First-principles data

Q: What does r2SCAN+rVV10 give for orthorhombic HgSb2 (Cmcm)?
A: The nearest neighbours (Sb–Sb) is 2.91 Å and the nearest neighbours (Hg–Sb) is 3.01 Å.

Q: What does MACE-MPA-0 (machine-learned potential) give for rhombohedral CdIn4P4Se (R3m)?
A: The shear modulus (Hill average) is 23.68 GPa, the Young's modulus (Hill average) is 62.94 GPa, the elastic constant C11 is 100.4 GPa, the elastic constant C12 is 44.07 GPa, the elastic constant C13 is 38.09 GPa and the elastic constant C33 is 109.9 GPa.

Q: What does HSE06 give for monoclinic Mo9O26 (P2/c)?
A: The calculated band gap is 0.41 eV.

Task: estimate the r2SCAN result for tetragonal Zr4Ir (I4/m).
Answer: interband ε2 (3 eV) 14 and interband ε2 (5 eV) 11

Q: What does PBEsol give for rhombohedral RbTlI2 (R3m)?
A: The lowest optical phonon at the zone centre (negative if imaginary) is 39.18 cm⁻¹, the mean electronic relative permittivity is 4.053, the long-wavelength refractive index (mean over directions) is 2.013 and the birefringence (extraordinary less ordinary index) is -0.042.

Task: estimate the r2SCAN result for BaCa2MgIn4 (R-3m).
Answer: states at the Fermi level per eV per atom of its element (Ba 5d) 0.70, states at the Fermi level per eV per atom of its element (Ca 3d) 0.22, states at the Fermi level per eV per atom of its element (In 5s) 0.050 and states at the Fermi level per eV per atom of its element (In 5p) 0.26

Q: What does r2SCAN+rVV10 give for cubic Rb2LiEuBr6 (Fm-3m)?
A: The distance to the next valence band of its spin is 0.00 eV.

Task: estimate the r2SCAN+rVV10 result for tetragonal LaPd2Bi2 (P4/nmm).
Answer: states at the Fermi level 0.42 per eV per atom

Task: estimate the HSE06 result for a random alloy of GaP0.967N0.033 (P63mc).
Answer: calculated band gap with spin-orbit coupling 2.06 eV, calculated least direct gap 2.09 eV and calculated gap bowing 8.25 eV

Q: What does HSE06 give for HfVCS (P-6m2)?
A: The calculated band gap is 0.00 eV.

Q: What does r2SCAN give for BaCu3Ga2 (Cmcm)?
A: The formation energy is -0.25 eV per atom.

Task: estimate the r2SCAN result for Ga substituting for Zn in ZnAl2Te4 (P-42m) (1 in 4).
Answer: calculated widest gap near the Fermi level 1.141 eV and calculated gap between filled and empty levels 0.000 eV